Computed values

When NiAs-type TiAs in P63/mmc is calculated with PET-OMat-S (machine-learned potential), the cell volume V is 71.03 Å³ and the number of formula units Z is 2.

We ran MACE-MPA-0 (machine-learned potential) on VNbO4 in I-4m2 and found that its cell volume V (Z = 2) is 154.8 Å³.

When Ru2Cu3Al5 in C2/m is calculated with r2SCAN meta-GGA, the cell volume V is 261.4 Å³, the number of atoms in the cell is 20 and the volume per atom is 13.07 Å³.

We ran MS2 on MgZr2Ge in P4/mmm and found that its cell volume V (Z = 1) is 77.88 Å³ and its volume per atom is 19.47 Å³.

When SrCuO in Cmcm is calculated with r2SCAN meta-GGA, the cell volume V is 2399 Å³, the number of formula units Z is 52 and the volume per atom is 15.38 Å³.

When NaLi2Ga2O3(BO3) in Cmc21 is calculated with r2SCAN+rVV10, the cell volume V (48 atoms) is 509.8 Å³.

When YFe2H3 in R-3m is calculated with r2SCAN meta-GGA, the cell volume V (hexagonal axes) is 362.2 Å³ and the number of atoms in the cell is 36.

When GaAl2As2Sb in P3m1 is calculated with HSE06 hybrid DFT, the cell volume V is 149.9 Å³ and the number of atoms in the cell is 6.

We ran r2SCAN meta-GGA on ordered Mg2.5Zn0.5Ga in I4/mcm and found that its cell volume V is 618.9 Å³ and its number of atoms in the cell is 32.

We ran r2SCAN+U on delafossite CuFeO2 in R-3m and found that its cell volume V (hexagonal axes, 12 atoms) is 137.5 Å³ and its volume per atom is 11.46 Å³.

We ran HSE06 hybrid DFT on InNbO3 in R-3 and found that its cell volume V (hexagonal axes, Z = 6) is 571.2 Å³.

We ran r2SCAN meta-GGA on Li6BaCa3P2N8 in P21/c and found that its cell volume V is 506.4 Å³ and its number of formula units Z is 2.